Computed values

Q: What does r2SCAN meta-GGA give for Er5Pt3 (P63/mcm, No. 193) (remark: 4f levels left out)?
A: The E above hull is 33 meV per atom, the electronic density of states at the Fermi level N(EF) is 0.81 per eV per atom, the bare linear specific-heat coefficient γb is 15.28 mJ/(mol K²), the density ρ is 12.97 g cm⁻³ and the E_form (SOC) is -1.132 eV atom⁻¹.

Task: estimate the r2SCAN meta-GGA result for Ti3NbB4 (Pm, No. 6).
Answer: E above hull 1 meV per atom, cohesion energy 6.54 eV atom⁻¹, electronic density of states at the Fermi level N(EF) 0.42 per eV per atom, bare linear specific-heat coefficient γb 8.00 mJ/(mol K²) and density ρ 5.37 g cm⁻³

Task: estimate the r2SCAN meta-GGA result for Ca2AuGa (P21/m, No. 11).
Answer: E above hull 43 meV per atom, cohesion energy 3.26 eV atom⁻¹, electronic density of states at the Fermi level N(EF) 0.69 per eV per atom, bare linear specific-heat coefficient γb 6.48 mJ/(mol K²), density ρ 5.55 g cm⁻³ and E_form (SOC) -0.663 eV atom⁻¹

Q: What does r2SCAN meta-GGA give for YCu5Al7 (Imm2, No. 44)?
A: The E above hull is 0.0 meV per atom, the cohesion energy is 4.13 eV atom⁻¹, the electronic density of states at the Fermi level N(EF) is 0.23 per eV per atom, the bare linear specific-heat coefficient γb is 7.2 mJ/(mol K²) and the density ρ is 5.21 g cm⁻³.

Task: estimate the r2SCAN meta-GGA result for Zr2Ni17 (R-3m, No. 166).
Answer: E above hull 44 meV per atom, cohesion energy 4.91 eV atom⁻¹, electronic density of states at the Fermi level N(EF) 1.01 per eV per atom, bare linear specific-heat coefficient γb 45.4 mJ/(mol K²) and density ρ 8.79 g cm⁻³

Q: What does r2SCAN meta-GGA give for Nb14VGa (P4/mmm, No. 123)?
A: The E above hull is 48 meV per atom, the cohesion energy is 6.13 eV atom⁻¹, the electronic density of states at the Fermi level N(EF) is 1.26 per eV per atom, the bare linear specific-heat coefficient γb is 47.5 mJ/(mol K²) and the density ρ is 8.36 g cm⁻³.

Task: estimate the r2SCAN+rVV10 result for Tl3MnNp2Te6 (C2/m).
Answer: E above hull 35 meV per atom, cohesion energy 3.74 eV atom⁻¹, electronic density of states at the Fermi level N(EF) 0.33 per eV per atom, bare linear specific-heat coefficient γb 9.4 mJ/(mol K²), density ρ 7.88 g cm⁻³ and E_form (SOC) -0.734 eV atom⁻¹

Task: estimate the r2SCAN meta-GGA result for ZrIr3 (P63/mmc, No. 194).
Answer: E above hull 58 meV per atom, cohesion energy 7.51 eV atom⁻¹, electronic density of states at the Fermi level N(EF) 0.63 per eV per atom, bare linear specific-heat coefficient γb 5.88 mJ/(mol K²), density ρ 17.79 g cm⁻³ and E_form (SOC) -0.734 eV atom⁻¹

Task: estimate the r2SCAN meta-GGA result for TiTaNi (Fddd).
Answer: E above hull 16 meV per atom, cohesion energy 6.02 eV atom⁻¹, electronic density of states at the Fermi level N(EF) 0.91 per eV per atom, bare linear specific-heat coefficient γb 6.45 mJ/(mol K²), density ρ 10.57 g cm⁻³ and E_form (SOC) -0.257 eV atom⁻¹

Q: What does r2SCAN+U give for Ba3ZnFe2O9 (P-3m1, No. 164)?
A: The E above hull is 84 meV per atom, the electronic density of states at the Fermi level N(EF) is 0.35 per eV per atom, the bare linear specific-heat coefficient γb is 12.4 mJ/(mol K²) and the density ρ is 6.47 g cm⁻³.

Task: estimate the r2SCAN meta-GGA result for ScHfIr2 (I4/mmm, No. 139).
Answer: E above hull 23 meV per atom, cohesion energy 7.22 eV atom⁻¹, electronic density of states at the Fermi level N(EF) 0.37 per eV per atom, bare linear specific-heat coefficient γb 3.44 mJ/(mol K²), density ρ 14.86 g cm⁻³ and E_form (SOC) -1.055 eV atom⁻¹

Task: estimate the r2SCAN meta-GGA result for Cs3Cu2HgF9 (P-3m1).
Answer: E above hull 52 meV per atom, cohesion energy 3.47 eV atom⁻¹, electronic density of states at the Fermi level N(EF) 0.13 per eV per atom, bare linear specific-heat coefficient γb 4.8 mJ/(mol K²), density ρ 6.23 g cm⁻³ and E_form (SOC) -2.257 eV atom⁻¹

Q: What does r2SCAN meta-GGA give for SrPtAl (P4/nmm)?
A: The E above hull is 0.0 meV per atom, the cohesion energy is 4.64 eV atom⁻¹, the electronic density of states at the Fermi level N(EF) is 0.60 per eV per atom, the bare linear specific-heat coefficient γb is 4.20 mJ/(mol K²), the density ρ is 7.30 g cm⁻³ and the E_form (SOC) is -0.931 eV atom⁻¹.

Task: estimate the r2SCAN meta-GGA result for CrPt5 (Cmmm, No. 65).
Answer: E above hull 0.0 meV per atom, cohesion energy 5.55 eV atom⁻¹, electronic density of states at the Fermi level N(EF) 1.22 per eV per atom, bare linear specific-heat coefficient γb 17.22 mJ/(mol K²), density ρ 18.98 g cm⁻³ and E_form (SOC) -0.226 eV atom⁻¹

Q: What does r2SCAN meta-GGA give for SrAu9Al2 (I41/amd)?
A: The E above hull is 21 meV per atom, the cohesion energy is 3.70 eV atom⁻¹, the electronic density of states at the Fermi level N(EF) is 0.33 per eV per atom, the bare linear specific-heat coefficient γb is 9.4 mJ/(mol K²), the density ρ is 14 g cm⁻³ and the E_form (SOC) is -0.394 eV atom⁻¹.

Task: estimate the r2SCAN meta-GGA result for LaIrSiP (P4/nmm, No. 129).
Answer: E above hull 0.0 meV per atom, cohesion energy 6.09 eV atom⁻¹, electronic density of states at the Fermi level N(EF) 0.34 per eV per atom, bare linear specific-heat coefficient γb 3.24 mJ/(mol K²), density ρ 8.09 g cm⁻³ and E_form (SOC) -1.297 eV atom⁻¹

Q: What does r2SCAN+U give for Ni2AlO4 (Imma, No. 74)?
A: The E above hull is 55 meV per atom, the electronic density of states at the Fermi level N(EF) is 0.17 per eV per atom, the bare linear specific-heat coefficient γb is 2.80 mJ/(mol K²) and the density ρ is 5.19 g cm⁻³.

Q: What does r2SCAN meta-GGA give for CaMg2Ni2 (I4/mmm, No. 139)?
A: The E above hull is 109 meV per atom, the cohesion energy is 3.00 eV atom⁻¹, the electronic density of states at the Fermi level N(EF) is 0.46 per eV per atom, the bare linear specific-heat coefficient γb is 5.40 mJ/(mol K²) and the density ρ is 3.62 g cm⁻³.

Task: estimate the r2SCAN meta-GGA result for Y3Pd2Al7 (R-3m, No. 166).
Answer: E above hull 0.0 meV per atom, cohesion energy 4.56 eV atom⁻¹, electronic density of states at the Fermi level N(EF) 0.44 per eV per atom, bare linear specific-heat coefficient γb 12.5 mJ/(mol K²) and density ρ 4.92 g cm⁻³

Task: estimate the r2SCAN+rVV10 result for Y2NiTe (R3m, No. 160).
Answer: E above hull 110 meV per atom, cohesion energy 4.91 eV atom⁻¹, electronic density of states at the Fermi level N(EF) 0.32 per eV per atom, bare linear specific-heat coefficient γb 3.00 mJ/(mol K²), density ρ 5.92 g cm⁻³ and E_form (SOC) -0.885 eV atom⁻¹

Q: What does r2SCAN meta-GGA give for Sr4MgFe3O12 (Im-3m, No. 229)?
A: The E above hull is 0.0 meV per atom, the cohesion energy is 5.19 eV atom⁻¹, the electronic density of states at the Fermi level N(EF) is 0.17 per eV per atom, the bare linear specific-heat coefficient γb is 7.8 mJ/(mol K²) and the density ρ is 5.42 g cm⁻³.

Q: What does r2SCAN meta-GGA give for Rh4SiP (R-3m)?
A: The E above hull is 0.0 meV per atom, the cohesion energy is 5.78 eV atom⁻¹, the electronic density of states at the Fermi level N(EF) is 0.44 per eV per atom, the bare linear specific-heat coefficient γb is 6.18 mJ/(mol K²) and the density ρ is 9.20 g cm⁻³.

Task: estimate the r2SCAN meta-GGA result for V2CrFe (Fm-3m, No. 225).
Answer: E above hull 8 meV per atom, cohesion energy 4.44 eV atom⁻¹, electronic density of states at the Fermi level N(EF) 0.51 per eV per atom, bare linear specific-heat coefficient γb 4.80 mJ/(mol K²) and density ρ 6.85 g cm⁻³

Task: estimate the r2SCAN meta-GGA result for La2NiSn2 (C2/m, No. 12).
Answer: E above hull 31 meV per atom, cohesion energy 4.54 eV atom⁻¹, electronic density of states at the Fermi level N(EF) 0.57 per eV per atom, bare linear specific-heat coefficient γb 6.70 mJ/(mol K²), density ρ 6.92 g cm⁻³ and E_form (SOC) -0.735 eV atom⁻¹